r2SCAN+U predicts that Fe<sub>3</sub>Li<sub>2</sub>SbO<sub>8</sub> (space group P6<sub>3</sub>mc) has an energy above the hull (EAH) of 16 meV atom⁻¹, a ρ<sub>calc</sub> of 4.87 g cm⁻³ and a formation enthalpy with spin-orbit coupling of -1.849 eV per atom.

r²SCAN gives Sc<sub>6</sub>Ge<sub>2</sub>Te<sub>3</sub>S (space group C2/m) an average Bader volume of Sc of 11.9 Å^3, an average Bader volume of Ge of 31.7 Å^3, an average Bader volume of Te of 36.7 Å^3 and an average Bader volume of S of 27.4 Å^3.

r2SCAN+rVV10 gives AlMg<sub>2</sub>AsN<sub>4</sub> (space group I-4) a ρ<sub>calc</sub> of 3.74 g cm⁻³, a formation energy with respect to competing phases of 11 meV atom⁻¹ and a cohesion energy of 4.64 eV per atom.

r²SCAN predicts that CuY<sub>4</sub>SeS<sub>2</sub> (space group P2/m) has a second-order elastic constant C<sub>44</sub> of 58.6 GPa, a second-order elastic constant C<sub>55</sub> of 56.1 GPa, a second-order elastic constant C<sub>66</sub> of 42.0 GPa, a second-order elastic constant C<sub>15</sub> of -18.3 GPa, a second-order elastic constant C<sub>25</sub> of 25.7 GPa and a second-order elastic constant C<sub>35</sub> of -4.6 GPa.

r²SCAN predicts that LaAl8 (space group I4/mmm) has a PDOS(E<sub>F</sub>) of lanthanum 5d orbitals per eV per atom of La of 0.58, a PDOS(E<sub>F</sub>) of lanthanum 4f orbitals per eV per atom of La of 0.19 and a PDOS(E<sub>F</sub>) of aluminum 3p orbitals per eV per atom of Al of 0.25.

r²SCAN predicts that B19 AuTi martensite (at 300 K) has a median free path ℓ of the phonons that carry heat of 24 nm, a median v<sub>g</sub> (heat carriers) of 2.0 km s⁻¹ and a τ<sub>median</sub> of heat-conducting phonons of 13 ps.

r2SCAN+rVV10 gives Sc<sub>2</sub>EuTe<sub>4</sub> (space group P2/m) a magnetic polarization J of 0.36 T and a spin polarization at E<sub>F</sub> of 86 %.

r²SCAN gives fergusonite neodymium niobate a percentage change in lattice constant a for a volume change of 1% of 0.59, a percent change in lattice parameter b per 1% change in volume of 0.46 and a percent change in lattice parameter c per 1% change in volume of 0.47.

r2SCAN and r2SCAN+rVV10 gives Al<sub>2</sub>CaSr<sub>2</sub>As<sub>4</sub> (space group C2/m) a static dielectric constant κ of 17.

MACE-MPA-0 (machine-learned potential) gives Cr5Au3 (space group P4/mmm) a bulk modulus K of 113 GPa.

r²SCAN gives Rh<sub>4</sub>MgCa<sub>2</sub>As<sub>3</sub> (space group P-4m2) a shear modulus G of 40.4 GPa, a Young's modulus of elasticity of 109 GPa, a Poisson ratio of 0.35, a ρ<sub>calc</sub> of 6.90 g cm⁻³, a bulk modulus of elasticity of 121 GPa and an A<sub>U</sub> of 0.50.

HSE predicts that Cs2NbI4F2 (space group I4/mmm) has a calculated smallest direct gap of 2.73 eV.

r²SCAN gives GaTi<sub>3</sub>C<sub>2</sub> MAX phase a shear modulus G of 136 GPa, a Young's modulus of elasticity of 323 GPa, a Poisson ratio of 0.19, a ρ<sub>calc</sub> of 5.26 g cm⁻³, a bulk modulus of elasticity of 172 GPa and an A<sub>U</sub> of 0.05.

r²SCAN predicts that Al<sub>32</sub>PN<sub>31</sub> (space group P-43m) has an average volume per atom of 11 Å³/atom.

r²SCAN gives Ir2NiSn (space group P4/mmm) a formation energy per atom of 0.0 eV per atom.

r²SCAN gives TiSc<sub>2</sub>O<sub>5</sub> (space group Cmc2<sub>1</sub>) a ρ<sub>calc</sub> of 3.62 g cm⁻³ and a cohesion energy of 7.03 eV per atom.

r²SCAN predicts that heidornite (Na<sub>2</sub>Ca<sub>3</sub>B<sub>5</sub>O<sub>18</sub>S<sub>2</sub>H<sub>2</sub>Cl) has an absolute value of eQV_zz/h at the hydrogen nucleus of 0.273 MHz, a highest-frequency H NQR line of 0.210 MHz, a main component V<sub>zz</sub> of the EFG tensor at S of 1.33 ×10²¹ V/m², an electric field gradient asymmetry η at the sulfur nucleus of 0.75, an absolute value of eQV_zz/h at the sulfur nucleus of 2.23 MHz and a highest-frequency S NQR line of 1.21 MHz.

r²SCAN gives Lu2PdO4 (space group Cmce) an energy separation between the two highest valence bands of 0.00 eV.

r²SCAN gives Ti<sub>4</sub>C<sub>3</sub>As (space group P6<sub>3</sub>/mmc) a second-order elastic constant C<sub>11</sub> of 337 GPa, a second-order elastic constant C<sub>12</sub> of 159 GPa, a second-order elastic constant C<sub>13</sub> of 149 GPa, a second-order elastic constant C<sub>33</sub> of 344 GPa and a second-order elastic constant C<sub>44</sub> of 170 GPa.

r²SCAN gives Sn<sub>4</sub>Ni<sub>2</sub>La<sub>3</sub> (space group C2/m) an imaginary dielectric function ε<sub>2</sub> (interband only) at 3 eV of 13 and an imaginary dielectric function ε<sub>2</sub> (interband only) at 5 eV of 8.5.

r²SCAN gives amorphous Al–Y–Si–O–N (31.4 at.% Al, 9 at.% Y, 2.6 at.% Si, 39.3 at.% O and 17.7 at.% N) (remark: a learned potential made the glass) a low-frequency dielectric constant of 11.180.

PET-OMat-S (machine-learned potential) gives In3GaTa4O16 (space group C2) a bulk modulus K of 170 GPa.

r2SCAN+rVV10 gives Bi<sub>2</sub>CeK<sub>3</sub>S<sub>6</sub> (space group C2/m) a m*<sub>DOS</sub> (electrons) of 1.9 mₑ, an effective density of states in the conduction band at 300 K of 6.7e+19 cm^-3, a separation between the lowest conduction band and the next one of the same spin of 0.12 eV, a separation between E<sub>c</sub>↑ and E<sub>c</sub>↓ of 0.00 eV, a hole density-of-states effective mass of 22 mₑ and a hole effective density of states (Nv) at 300 K of 2.6e+21 cm^-3.

r²SCAN gives Ga<sub>4</sub>IrY (space group Cmcm) a lightness in the CIE L*a*b* color space of 81, a CIELAB a* of -1, a b* value of 3 and a CIE 1976 a,b chroma of 3.

r²SCAN gives Ta5Ru3 (space group Cmmm) a N(E<sub>F</sub>) of 0.50 per eV per atom.

HSE gives the complex formed by an oxygen self-interstitial and a titanium substitutional on gallium in monoclinic gallium oxide (remark: shallow levels aren't counted) a maximum stable defect charge q of 2 e and a most negative thermodynamically stable charge state of -1 e.

r2SCAN+U and HSE06 gives MnPtSbO6 (space group Pc) a position of the strongest infrared absorption band of 557 cm-1, a band strength A of the most intense IR absorption of 796 km/mol, a total infrared intensity of 6911 km/mol and a frequency of the highest polar LO mode of 783 cm-1.

vdW-DF3-opt2 predicts that Ti<sub>2</sub>Sr<sub>2</sub>O<sub>5</sub> (space group P4/mmm) has a DOS near E<sub>F</sub> (about ±0.2 eV) of 0.414 states/eV per atom.

GGA-PBEsol predicts that GaInCu<sub>2</sub>Se<sub>3</sub>S (space group Cm) has a calculated band gap E<sub>g</sub> of 0.0 eV.

derived from G0W0@r2SCAN gives Tc<sub>2</sub>PdO<sub>8</sub> (space group P-4) a calculated lowest direct QP bandgap (G0W0, before subtracting the exciton binding energy) of 3.00 eV.

r²SCAN gives Mn<sub>2</sub>MoNb<sub>3</sub> (space group P4/mmm) a calculated band gap E<sub>g</sub> of 0.0 eV.

r²SCAN gives In<sub>3</sub>RuSc (space group Pm-3m) a bulk modulus K of 106 GPa.